Simulation summary

Ti2Co21B6 (Fm-3m) by SevenNet-0 (machine-learned potential) => unit cell volume (116 atoms) 1146 Å³
In3GaAs3Sb (Pm) by LDA => unit cell volume 221.8 Å³, number of formula units Z 1, volume per atom 27.73 Å³
KSrBi (P4/nmm) by B1WC => unit cell volume (Z = 2) 268.9 Å³
Ge2BiSb3Se8 (Pm) by rev-vdW-DF2 => unit cell volume (Z = 1) 368.9 Å³
PbLaSbTe4 (P2/m) by r2SCAN => unit cell volume (7 atoms) 256.4 Å³, volume per atom 36.63 Å³
BaAlAu2Ga (I-4m2) by LDA => unit cell volume (10 atoms) 217.3 Å³, volume per atom 21.73 Å³
CrAu2Pd (P4/mmm) by PBEsol => unit cell volume 62.50 Å³, number of formula units Z 1
Yb3Ag2HgGe3 (Imm2) by SevenNet-l3i5 (machine-learned potential) => unit cell volume 791.6 Å³, number of formula units Z 4, volume per atom 21.99 Å³